Simulation summary

According to r²SCAN+rVV10, orthorhombic GeSe (600 K) has a median mean free path of heat-carrying phonons of 11 nm, a κ-weighted median phonon speed of 1.7 km s⁻¹ and a median relaxation time τ of the heat carriers of 5.9 ps.

According to r²SCAN+U, K₂ZnPu₃O₁₂ in #2 has a Pu 5f orbital occupancy per atom of 4.7, an occupied Pu 5f band center relative to the valence band maximum of -2.11 eV, an O 2p orbital occupancy per atom of 4.5 and an occupied O 2p band center relative to the valence band maximum of -2.57 eV.

According to HSE06, AgZrPd₂ in #194 has a lowest Γ-point phonon frequency excluding acoustic modes (imaginary reported as negative) of 37.81 cm⁻¹.

At the r²SCAN + spin-orbit coupling level, chalcopyrite BeSiAs₂ shows an undoped electrical conductivity over relaxation time along the a axis at 600 K of 5e-05 ×10¹⁸ per Ω m s, an undoped electrical conductivity over relaxation time along the a axis at 900 K of 0.0056 ×10¹⁸ per Ω m s, an intrinsic c-axis conductivity per unit relaxation time (σ_c/τ) at T = 600 K of 5.4e-05 ×10¹⁸ per Ω m s and an intrinsic c-axis conductivity per unit relaxation time (σ_c/τ) at T = 900 K of 0.0056 ×10¹⁸ per Ω m s.

At the PBEsol level, ordered Sn₀.₅Ge₀.₅S₂ in #82 ((100) plane strained biaxially by +4.5%, remaining dimensions unchanged) shows a lowest Γ-point phonon frequency excluding acoustic modes (imaginary reported as negative) of 65.64 cm⁻¹.

According to r²SCAN+rVV10 shifted to the HSE06 gap, Fr3NaBr4 in Cmmm has a refractive index in the long-wavelength limit of 1.67, an ε_inf of 2.78, a 589 nm refractive index of 1.70, a zero-frequency electronic birefringence Δn(0) of 0.002, a 589 nm birefringence of 0.003 and an Abbe number V_d of 35.

According to r2SCAN, C₁₇H₅₀Br in #1 has a lowest of the three principal plasma energies of 0.01 eV, a second-highest principal plasma energy divided by the highest of 0.01, a solar absorptance of a flat surface of 83 %, a visible light transmittance of a film 10 nm thick of 97 %, a −ε′/ε″ (633 nm) of 0.00 and a reflectance R at λ = 633 nm of 21 %.

According to HSE06, Ta₂TeO₈ in #12 has a calculated band-gap energy of 4.42 eV.